Simulation summary

At the PBEsol, at 300 K with vibrations, on the crystal relaxed again in that level, hcp Sc in P63/mmc shows a unit cell volume (2 atoms) of 47.70 Å³.

At the HSE06 level, BaF2 in P21/m shows a unit cell volume (36 atoms) of 696.2 Å³.

According to r2SCAN, MgNi2Si2 in Cmcm has a unit cell volume of 279.0 Å³ and a number of atoms in the cell of 20.

According to PBE, HgZnSeTe in R3m has a unit cell volume (hexagonal axes) of 359.2 Å³ and a number of formula units Z of 3.

According to r2SCAN, FeAs4 in C2/m has a unit cell volume (Z = 2) of 181.1 Å³.

According to PBEsol, Ru8GeSi7 in R3 has a unit cell volume (hexagonal axes) of 626.4 Å³ and a number of formula units Z of 3.

According to PET-OMat-S (machine-learned potential), IrRuNi2Si4 in Pm has a unit cell volume (8 atoms) of 105.9 Å³.

At the r²SCAN+U level, KAgFe4O8 in R3m shows a unit cell volume (hexagonal axes, Z = 3) of 571.6 Å³.

At the AM05 level, Al4NP2As in Pmm2 shows a unit cell volume (Z = 1) of 142.7 Å³.

According to PET-OMat-S (machine-learned potential), In2Ga5As6Sb in R3m has a unit cell volume (hexagonal axes, 42 atoms) of 1107 Å³.

According to HSE06, chalcopyrite CuBSe2 has a unit cell volume (Z = 4) of 271.3 Å³ and a volume per atom of 16.95 Å³.

According to r2SCAN, HfCoZnIn in Imm2 has a unit cell volume (8 atoms) of 126.9 Å³ and a volume per atom of 15.86 Å³.

At the r²SCAN+rVV10 level, Hf3BSe2 in P63/mmc shows a unit cell volume of 210.4 Å³ and a number of atoms in the cell of 12.

At the PET-OMat-S (machine-learned potential) level, ordered Ge0.2Si0.8C in I-4m2 shows a unit cell volume of 216.0 Å³ and a number of atoms in the cell of 20.

At the r2SCAN level, LiSiBS4 in I-4 shows a unit cell volume of 256.8 Å³ and a number of formula units Z of 2.

At the r2SCAN level, MgIn2S4 in P-42m shows a unit cell volume of 177.2 Å³ and a number of atoms in the cell of 7.

At the HSE06 level, LaAgPb in P63mc shows a unit cell volume (Z = 2) of 165.5 Å³.

According to vdW-DF, Ge has a unit cell volume (8 atoms) of 208.4 Å³.

According to BEEF-vdW, SrZrP2O8 in P-3m1 has a unit cell volume (12 atoms) of 175.7 Å³ and a volume per atom of 14.64 Å³.

At the PET-MAD-S 1.6 (machine-learned potential) level, BaCuO2 in Cmmm shows a unit cell volume (Z = 4) of 244.5 Å³.

At the r²SCAN+SOC level, ZrAuAl in P-6m2 shows a unit cell volume (Z = 2) of 111.7 Å³ and a volume per atom of 18.61 Å³.

According to PET-MAD-S 1.6 (machine-learned potential), Ag2CdSiSe4 in I-42m has a unit cell volume (Z = 2) of 411.5 Å³ and a volume per atom of 25.72 Å³.

According to r²SCAN+rVV10, Bi2AsSe in P2/c has a unit cell volume of 437.8 Å³ and a number of formula units Z of 4.

According to SCAN+rVV10, BaPdGe3 in Fmm2 has a unit cell volume (20 atoms) of 423.3 Å³.